First-principles data

GaAlSb$_{2}$ (I$\bar{4}$2d), Sb-on-Al antisite defect (Sb$_\text{Al}$), in the growth that favours it most
functional: r²SCAN+rVV10 with HSE06 band edges
remark: further charges may be stable
defect formation energy with E$_{F}$ halfway between the VBM and CBM: 1.59 eV

CaMgP$_{2}$Se$_{6}$ (R3), hole transport
functional: HSE06 with spin–orbit coupling
Seebeck coefficient (1e+18 cm⁻³ doping, 600 K): 736 μV K⁻¹
Seebeck coefficient (1e+19 cm⁻³ doping, 600 K): 537 μV K⁻¹
Seebeck coefficient (1e+20 cm⁻³ doping, 600 K): 340 μV K⁻¹
Seebeck coefficient (1e+21 cm⁻³ doping, 600 K): 150 μV K⁻¹

Bi$_{3}$IrO$_{7}$ (Cmcm)
functional: HSE06 hybrid DFT
max abs(m) in Ir atomic spheres: 0.44 μ_B

Pnma YFeO3(001) on Pm-3m SrTiO3(110)
functional: r²SCAN+rVV10 with HSE06 band edges
valence-band offset (YFeO$_{3}$ minus SrTiO$_{3}$): 0.677 eV
conduction-band offset (YFeO$_{3}$ minus SrTiO$_{3}$): 0.972 eV